First-principles data

| Formula | Symmetry | Functional | Average partial charge on titanium by Bader partitioning [e] | Average partial charge on tantalum by Bader partitioning [e] | Average partial charge on niobium by Bader partitioning [e] | Average partial charge on tungsten by Bader partitioning [e] |
|---|---|---|---|---|---|---|
| Ti4Ta2Nb2W | P-1 | r²SCAN | 0.88 | -0.45 | -0.46 | -1.72 |